(0 1 0)-oriented HgGeSe surface (P2$_1$/m, monoclinic), 5.9 Å thick layer by hybrid DFT (HSE06) (remark: doubtful: it includes the strain energy of another functional's geometry) => γ$_{surf}$ 0.16 J/m^2
(1 0 0)-oriented PdNiGe surface (P4/nmm, tetragonal), terminated by a half-occupied layer of PdNiGe, with PdNiGe beneath by DFT (r2SCAN) => γ$_{surf}$ 1.70 J/m^2
(10$\bar{1}$0)-oriented NbAl$_2$Sr$_3$O$_9$ surface (P$\bar{3}$m1, trigonal), terminated by a half-occupied layer of O, with SrAlO, 2 O and SrNbO beneath by DFT (r2SCAN) => γ$_{surf}$ 1.10 J/m^2
(10$\bar{1}$3)-oriented C14 Zn$_2$Ti surface (P6$_3$/mmc, hexagonal) by DFT (r2SCAN) => γ$_{surf}$ 1.77 J/m^2
(0 0 1)-oriented BiPtSrCs$_3$ surface (Pmn2$_1$, orthorhombic) by DFT (r2SCAN) (remark: may be polar) => γ$_{surf}$ 0.32 J/m^2
(2 0 $\bar{1}$)-oriented CaGeP$_2$O$_8$ surface (C2/c, monoclinic) by DFT (r2SCAN) => γ$_{surf}$ 0.90 J/m^2
(1 0 5)-oriented Ce$_2$O$_2$Te surface (I4/mmm, tetragonal) by DFT (r2SCAN) => γ$_{surf}$ 0.72 J/m^2
(10$\bar{1}$0)-oriented SnCuLa$_3$S$_7$ surface (P6$_3$, hexagonal), S-terminated, with S and La beneath by DFT (r2SCAN) => γ$_{surf}$ 0.60 J/m^2
GdTi4Fe5 (P4/m), (120) surface by DFT (r2SCAN) => γ$_{surf}$ 1.76 J/m^2
(20$\bar{2}$1)-oriented Be$_7$B$_2$C$_3$ surface (P6$_3$mc, hexagonal) by DFT (r2SCAN) (remark: may be polar) => γ$_{surf}$ 1.82 J/m^2
AgAuSn (F-43m), (110) surface, 13.6 Å film by hybrid DFT (HSE06) (remark: doubtful: it includes the strain energy of another functional's geometry) => γ$_{surf}$ 0.72 J/m^2
(0001)-oriented Ir$_3$Y$_2$Si surface (R$\bar{3}$m, rhombohedral) by DFT (r2SCAN) => γ$_{surf}$ 1.74 J/m^2